Formula & Symmetry & Functional & Remark & Result \\
\hline
tetragonal Mg$_{2}$OS & No. 122 & DFT (PBEsol) & - & cell volume (16 atoms) 260.5 Å³ \\
Ni3Zn3GaBi & Amm2 & PET-OMat-S (machine-learned potential) & - & cell volume 246.8 Å³; number of formula units Z 2; volume per atom 15.42 Å³ \\
cubic TaTi$_{2}$Zr & No. 225 & DFT (PBEsol) & - & volume of the unit cell (Z = 4) 286.4 Å³; volume per atom 17.90 Å³ \\
rhombohedral Cl$_{8}$Na$_{2}$V$_{3}$ & No. 166 & SevenNet-0 (machine-learned potential) & not the ground state & cell volume V (hexagonal axes, Z = 3) 940.8 Å³ \\